Computed values

r2SCAN predicts that UGeS in P4/nmm has a conventional cell volume of 126.9 Å³ and a number of formula units Z of 2.
r2SCAN gives Tl₄Sr₈AuNb₁₁O₄₀ in P4/m a cell volume V (Z = 1) of 933.8 Å³ and a volume per atom of 14.59 Å³.
HSE06 gives ZnGaSbTe in R3m a cell volume V (hexagonal axes, Z = 3) of 348.4 Å³ and a volume per atom of 29.03 Å³.
PBEsol predicts that Sr₂SnPbO₆ in Fm3̄m has a conventional cell volume (Z = 4) of 566.5 Å³.
MEAM (force field) predicts that Ti in Fm-3m has a cell volume (4 atoms) of 70.60 Å³.
r2SCAN+rVV10 predicts that Fr₂CeI₄Br₂ in I4/mmm has a volume of the unit cell (Z = 2) of 788.8 Å³.
r2SCAN gives CuAu-ordered Ga2SbAs in P-4m2 a volume of the unit cell of 103.1 Å³ and a number of atoms in the cell of 4.
rVV10 gives Ge₂H₁₂B₂N₂ in P2₁/c a unit cell volume (36 atoms) of 346.1 Å³ and a volume per atom of 9.614 Å³.
HISS gives Ta₈Pd in I4/mmm a cell volume V of 317.4 Å³ and a number of formula units Z of 2.
r2SCAN gives Pt₂AgGa in I4/mcm a volume of the conventional unit cell of 247.4 Å³ and a number of atoms in the cell of 16.
PET-OMAD-S (machine-learned potential) gives Y₂VIr₃ in R3̄m a conventional cell volume (hexagonal axes, 18 atoms) of 311.9 Å³.
PBEsol predicts that C15 HfNi₂ has a unit cell volume (Z = 8) of 317.9 Å³.
PBEsol gives CsRbHg₂SbP in P3̄m1 a unit cell volume of 412.0 Å³ and a number of formula units Z of 2.
AM05 predicts that antimony arsenide (SbAs) in R3m has a unit-cell volume (hexagonal axes, Z = 3) of 156.2 Å³ and a volume per atom of 26.04 Å³.
r2SCAN gives Zn₇S₃Se₄ in Imm2 a volume of the unit cell of 596.8 Å³ and a number of atoms in the cell of 28.
PBEsol predicts that HfMo₃Ga₂C₂ in P3m1 has a conventional cell volume of 109.1 Å³ and a number of atoms in the cell of 8.
r2SCAN predicts that LaHfSbO₆ in P312 has a unit cell volume (9 atoms) of 129.9 Å³ and a volume per atom of 14.43 Å³.
mBEEF predicts that AgBiO₂ in R3̄m has a volume of the conventional unit cell (hexagonal axes) of 222.6 Å³ and a number of atoms in the cell of 12.
PBEsol gives Pt₂CoNiAl₆ in Pm a cell volume V of 146.8 Å³, a number of atoms in the cell of 10 and a volume per atom of 14.68 Å³.
r2SCAN gives Sr₇NbSi₂N₉ in P2₁/m a unit-cell volume of 623.6 Å³, a number of formula units Z of 2 and a volume per atom of 16.41 Å³.
r2SCAN gives MnCo₅Al₂ in P4/mmm a cell volume (Z = 1) of 91.52 Å³.
PBE+D3(BJ) gives SnGeP₂ in R3m a cell volume V (hexagonal axes) of 314.8 Å³, a number of formula units Z of 3 and a volume per atom of 26.24 Å³.
PBEsol gives CsRbK₂Na₄Se₄ in I4mm a cell volume of 722.1 Å³ and a number of formula units Z of 2.
PET-OMAD-S (machine-learned potential) predicts that ordered Ta₀.₂₅Nb₀.₇₅ in Fm3̄m has a unit cell volume (16 atoms) of 281.4 Å³.
PET-MAD-S 1.6 (machine-learned potential) gives In4PN3 in P-43m a volume of the unit cell (Z = 1) of 142.2 Å³ and a volume per atom of 17.78 Å³.
r2SCAN+D3(BJ) gives CsRbAlInO₄ in P2/m a volume of the conventional unit cell of 116.7 Å³ and a number of formula units Z of 1.
r2SCAN gives MoW₃Ru₁₀Cu₂ in Imm2 a unit cell volume of 441.5 Å³ and a number of formula units Z of 2.
BLYP gives L21 TiCo₂Al a conventional cell volume (16 atoms) of 204.7 Å³.
PBEsol predicts that La₄Zr₄BiPb₃ in I4mm has a conventional cell volume (Z = 2) of 687.1 Å³.
r2SCAN+rVV10 gives ordered BeTe₀.₇₅Se₀.₂₅ in P4̄m2 a unit cell volume of 168.1 Å³ and a number of atoms in the cell of 8.
PBEsol gives stage-1 LiC₆ a conventional cell volume (7 atoms) of 58.70 Å³.
PBE predicts that RuNiCoAl₂ in I4mm has a volume of the unit cell (10 atoms) of 129.4 Å³.